DFT results

According to r2SCAN+SOC, the (311) surface of RuRh3 [Pm-3m] (9.1 Å film) (remark: doubtful: it includes the strain energy of another functional's geometry) has a surface energy of 2.81 J/m2.
At the r²SCAN level, Na4U3MoN8 [R-3m] shows an electron mass (in the ab plane) of 2.6 m_e.
At the r2SCAN+SOC level, CsCu2IBrCl [P21/m] shows a valence spin splitting of 0.00 meV, a valence spin splitting coefficient α of 0.00 eV Å, a conduction spin splitting of 0.00 meV and a conduction spin splitting coefficient α of 0.00 eV Å.
According to HSE06, C14H24Br3CoN4 [P-1] has a calculated least direct gap of 2.56 eV and a calculated band gap with spin-orbit coupling of 2.38 eV.
At the r2SCAN+rVV10 level, trigonal Ag2F(10-10)/orthorhombic Sn2S3(001) shows a shortest distance across of 2.13 Å and an interface dipole of 0.21 eV.
At the r²SCAN level, GdBi4O8 [Cm] shows a magnetic moment of 0.00 μB/atom.
According to r²SCAN, AgAlSi3O8 [P-1] has a shear modulus of 28.5 GPa, a Young's modulus of 76.5 GPa, a Poisson ratio of 0.34, a density of 3.40 g/cm³, a hydrostatic bulk modulus of 73.9 GPa and a universal anisotropy index of 2.4.
According to PBEsol, ditantalum pentoxide (Ta2O5) [C2/m] ((100) in-plane biaxial strain of -2%) has a lowest optical phonon at the zone centre (negative if imaginary) of 54.62 cm⁻¹, a mean electronic relative permittivity of 3.808 and a long-wavelength refractive index (mean over directions) of 1.951. Experiment gives unstrained Ta2O5 (phase not stated) an electronic permittivity of 4.84 (from refractive index squared) and a refractive index of 2.24 (single crystal, at 514.5 nm).
According to r2SCAN+rVV10 shifted to the HSE06 gap, Na2C6O4Br2·4H2O [P-1] has a refractive index at 589 nm (nearly perpendicular to the bc plane) of 1.60, a refractive index at 589 nm (at 5° from c) of 1.88 and a refractive index at 589 nm (at 24° from b) of 2.25.
According to r²SCAN, SrCuAl2 [Cmcm] has a formation energy of -0.33 eV/atom.
According to r2SCAN+rVV10, Ba2PbBi2 [Immm] has a magnetic moment of 0.00 μB/atom.
According to HSE06, LaIr2GaSi [P4/nmm] has a calculated band gap of 0.00 eV.
According to HSE06, CdSnGeAsP [P1] has a calculated band gap of 0.06 eV.
According to SevenNet-l3i5 (machine-learned potential), BaPtIn3 [I4mm] has a lowest optical phonon at the zone centre (negative if imaginary) of 41.62 cm⁻¹.
According to r²SCAN, HfMn2Si2 [I4/mmm] has a mean Bader charge (Hf) of 1.67 e, a mean Bader charge (Mn) of 0.13 e and a mean Bader charge (Si) of -0.96 e.
At the r2SCAN+U level, BaLuCo4O7 [Pna21] shows a calculated least direct gap of 0.95 eV.